DFT results

Crystal & Space group & Theory & Result \\
\hline
YRbTe2O8 & #15 & r²SCAN & formation energy relative to the convex hull 0.0 meV/atom; cohesive energy per atom 4.54 eV/atom; ρ_calc 5.79 g/cm^3; DFT+SOC formation energy -1.846 eV/atom \\
Ni2La3P2N3 & #139 & r²SCAN & electronic density of states at the Fermi level N(E_F) 0.35 per eV per atom \\